Computed values

Q: What does r²SCAN+rVV10 give for GaPtSe in P213, no. 198?
A: The energy of formation is -0.46 eV per atom.

Q: What does r2SCAN meta-GGA give for SrGeOS2 in P212121 (at 300 K)?
A: The frequency below which heat is carried in 100 nm grains (50%) is 51 cm-1 and the frequency below which heat is carried in 100 nm grains (90%) is 274 cm-1.

Q: What does r²SCAN with spin–orbit coupling give for electrons in thortveitite-type scandium pyrogermanate?
A: The Seebeck coefficient at 600 K (doping 1e+18 per cm³) is -727 μV/K, the Seebeck coefficient at 600 K (doping 1e+19 per cm³) is -529 μV/K, the Seebeck coefficient at 600 K (doping 1e+20 per cm³) is -334 μV/K and the Seebeck coefficient at 600 K (doping 1e+21 per cm³) is -157 μV/K.

Task: estimate the r2SCAN meta-GGA result for AlGa2In3P6 in C222, no. 21.
Answer: lowest optical phonon at the zone centre (negative if imaginary) 78.29 cm⁻¹, mean lattice thermal conductivity at 300 K 37.30 W/(m K) and mean lattice thermal conductivity at 300 K with a single isotope of each element 37.80 W/(m K)

Q: What does r2SCAN meta-GGA give for Cu3NiLa4 in Pm, no. 6?
A: The plasma frequency is 3.00 eV, the rms Fermi velocity is 2.94 ×10⁵ m/s, the resistivity times mean free path is 17.8 ×10⁻¹⁶ Ω m², the lowest plasma frequency is 2.85 eV, the highest plasma frequency is 3.25 eV and the resistivity times mean free path along best axis is 13.6 ×10⁻¹⁶ Ω m².

Task: estimate the r2SCAN meta-GGA result for Ir3Zr5Y2 in Cmc21, no. 36.
Answer: states at the Fermi level per eV per atom of its element (Y 4d) 1.00, states at the Fermi level per eV per atom of its element (Zr 4d) 1.00 and states at the Fermi level per eV per atom of its element (Ir 5d) 0.28

Task: estimate the r²SCAN+rVV10 result for AuCl3 in P21/c.
Answer: mean Bader basin volume (Au) 19.9 Å³ and mean Bader basin volume (Cl) 27.6 Å³

Q: What does r2SCAN meta-GGA give for In8IrYb2 in P4/mmm, no. 123?
A: The plasma frequency is 4.13 eV, the rms Fermi velocity is 6.31 ×10⁵ m/s, the resistivity times mean free path is 19.0 ×10⁻¹⁶ Ω m², the lowest plasma frequency is 3.20 eV, the highest plasma frequency is 4.52 eV and the resistivity times mean free path along best axis is 16.1 ×10⁻¹⁶ Ω m².

Q: What does r2SCAN meta-GGA give for K3Tl3MgBr8 in R-3m?
A: The r2SCAN gap without the coupling is 3.90 eV.

Task: estimate the DFT (PBEsol) result for Ni2ScGe in Fm-3m, no. 225.
Answer: resistivity at 300 K of a square wire 8 nm wide 88.8 μΩ cm

Task: estimate the r²SCAN+rVV10 result for C10H4O2S2 in P21/c.
Answer: electrons per atom (filled shells, S 3p) 3.7 and band centre from the valence band top (filled shells, S 3p) -3.25 eV

Task: estimate the HSE06 with spin–orbit coupling result for silicon/Si0.84375Ge0.09375Sn0.0625, pseudomorphic on Si(001).
Answer: electron barrier from the first layer into the second 0.009 eV, hole barrier from the first layer into the second -0.339 eV, theoretical first layer's gap 1.123 eV and theoretical second layer's gap 0.793 eV